First-principles data

Ni; DFT-PBEsol; volume of the unit cell (4 atoms) 41.48 Å³
orthorhombic Pd5CuGa6 [Cmmm]; DFT-PBEsol; unit cell volume 340.9 Å³; number of atoms in the cell 24
hexagonal KAuTe [P6_3/mmc]; DFT-PBEsol; unit cell volume 184.2 Å³; number of atoms in the cell 6
tetragonal Li4MoO5 [I4]; r2SCAN+U; unit cell volume 177.2 Å³; number of atoms in the cell 20
tetragonal YZn6Ga2 [P4/mmm]; DFT-r2SCAN; volume of the conventional unit cell 146.6 Å³; number of atoms in the cell 9; volume per atom 16.29 Å³
Zr2Ni2Cu [C2/c]; EAM (force field); cell volume (Z = 4) 294.5 Å³
trigonal ordered Ga0.5Al0.5P0.25As0.75 [P3m1]; DFT-r2SCAN; unit cell volume 177.7 Å³; number of atoms in the cell 8
Cs2TiClBr5 [I4mm]; DFT-r2SCAN; unit-cell volume (18 atoms) 622.4 Å³